Ga2Mg3Sr4 (C2/m); r2SCAN; Ga 4s electron count per atom (filled states) 1.7; normalized first moment of the occupied Ga 4s projected density of states about EF -5.87 eV; Ga 4p electron count per atom (filled states) 3.5; normalized first moment of the occupied Ga 4p projected density of states about EF -1.53 eV
Ga3Cu3SiTe8 (P-4); HSE06; E_f -0.4 eV atom⁻¹
Al4Ga5Ag2 (C2/m); r2SCAN; N_4d(EF) of Ag in states/(eV·Ag atom) 0.053; N_4s(EF) of Ga in states/(eV·Ga atom) 0.094; N_4p(EF) of Ga in states/(eV·Ga atom) 0.25; N_3p(EF) of Al in states/(eV·Al atom) 0.25
Al2La4O9 (P21/c), N incorporated on the O sublattice, 4e site (0.06, 0.74, 0.88); r2SCAN with HSE06 band edges; emission FWHM at 300 K for electron capture in charge state 0 0.68 eV
ZnNa2GeS3Te (Cm); SevenNet-0 (machine-learned potential); frequency of the lowest Γ-point optical mode (negative values denote imaginary frequencies) 52.72 cm-1
IrTi3Sr4O12 (P4/m), (110) surface, terminated by Sr4O4 over 2 O, from the bulk band edges; r2SCAN; surface electron affinity χ 2.5 eV
NbFeNi2 (P4/mmm); PET-OMat-S (machine-learned potential); volume per atom 12 A^3/atom
Au2PtPdBa6 (R3); r2SCAN; incompressibility 24 GPa
RhPd2NiNaCs2Te6 (C2/m); r2SCAN+rVV10; incompressibility 34 GPa
GaSF (Pmn21); r2SCAN+rVV10; energy above the convex hull 141 meV/atom; E_coh per atom 3.95 eV atom⁻¹; crystallographic density Dx 3.53 g/cm^3
OsKOBr4 (C2/m), -0.8% uniaxial deformation along [001]; r2SCAN+D3(BJ); largest Br–ligand distance in the first coordination shell 2.524 Å; mean strain normal to the load axis 0.183 %
CoZr2As (P21/m); r2SCAN; elastic stiffness constant C44 101 GPa; elastic stiffness constant C55 73.7 GPa; elastic stiffness constant C66 95.4 GPa; elastic stiffness constant C15 -13.6 GPa; elastic stiffness constant C25 3.2 GPa; elastic stiffness constant C35 -13.8 GPa